According to DFT-PBEsol, Rb₂PbCl₆ [Fm-3m, no. 225] has a unit cell volume of 1059 Å³, a number of formula units Z of 4 and a volume per atom of 29.43 Å³.

According to DFT (r2SCAN), Ag₂FeSnS₄ [Fmm2, no. 42] has a cell volume of 730.8 Å³ and a number of atoms in the cell of 32.

At the DFT-PBEsol level, PdTi₃Ge₂Si₂ [Pm, no. 6] shows a cell volume V of 125.0 Å³ and a number of formula units Z of 1.

At the r²SCANh level, Al4Si33C36 [P1] shows a unit cell volume (73 atoms) of 759.2 Å³ and a volume per atom of 10.40 Å³.

At the DFT (LDA) level, TiVW2N2 [Imm2] shows a conventional cell volume of 133.7 Å³ and a number of atoms in the cell of 12.

At the DFT (r2SCAN) level, LuSc₃In₄ [I4/mmm, no. 139] shows a cell volume (16 atoms) of 366.0 Å³.

According to DFT-PBEsol, B1 CaS has a volume of the unit cell of 179.3 Å³ and a number of atoms in the cell of 8.

According to DFT (r2SCAN), Na₂CoF₆ [Fm-3m, no. 225] has a cell volume of 441.7 Å³, a number of formula units Z of 4 and a volume per atom of 12.27 Å³.

According to DFT-PBEsol, AlSb [F-43m] has a volume of the conventional unit cell (Z = 4) of 233.7 Å³ and a volume per atom of 29.21 Å³.

At the MEAM (force field) level, cubic NbC shows a cell volume of 94.82 Å³, a number of atoms in the cell of 8 and a volume per atom of 11.85 Å³.

According to DFT (r2SCAN), TlBiSe₂ [R-3m, no. 166] has a volume of the conventional unit cell (hexagonal axes, Z = 3) of 362.2 Å³ and a volume per atom of 30.18 Å³.

At the DFT (r2SCAN) level, Co₇Pt [Fm-3m, no. 225] shows a conventional cell volume of 370.4 Å³ and a number of atoms in the cell of 32.

According to r²SCAN+U, BiMnO₃ [Cc, no. 9] has a volume of the conventional unit cell of 248.4 Å³ and a number of atoms in the cell of 20.

According to DFT-PBEsol, LaRhAl₄Si₂ [P4/mmm, no. 123] has a unit cell volume (Z = 1) of 142.8 Å³.

According to PET-MAD-S 1.6+D3(BJ) (machine-learned potential), HfPtSi [F-43m, no. 216] has a volume of the conventional unit cell (12 atoms) of 220.4 Å³ and a volume per atom of 18.37 Å³.

According to DFT-PBEsol, Co3Ag2Cu2 [C2/m] has a unit cell volume (Z = 2) of 175.9 Å³ and a volume per atom of 12.57 Å³.

According to DFT (r2SCAN), Cs₄RbKP₂ [P-6m2, no. 187] has a cell volume of 344.6 Å³ and a number of atoms in the cell of 8.

At the SevenNet-l3i5 (machine-learned potential) level, Yb₂ScInO [P4/mmm, no. 123] shows a cell volume of 103.7 Å³ and a number of atoms in the cell of 5.

At the HISS level, In₄NAs₃ [P3m1, no. 156] shows a unit cell volume of 195.3 Å³ and a number of atoms in the cell of 8.

According to r²SCAN+rVV10, CsAgTe [R3m, no. 160] has a unit cell volume (hexagonal axes) of 349.4 Å³ and a number of atoms in the cell of 9.

According to rMS-RPBEl, Au₂Al₂Se₃S [P1, no. 1] has a conventional cell volume (8 atoms) of 173.9 Å³ and a volume per atom of 21.74 Å³.

According to LAK, Fe₂SiO₄ olivine has a volume of the unit cell of 312.8 Å³ and a number of atoms in the cell of 28.

According to DFT (r2SCAN), Ti₂BeGe₂ [P4/mbm, no. 127] has a unit cell volume of 148.1 Å³ and a number of formula units Z of 2.

According to PET-MAD-S 1.6 (machine-learned potential), Ge₃Si₃N₈ [Pm, no. 6] has a unit cell volume of 158.4 Å³ and a number of atoms in the cell of 14.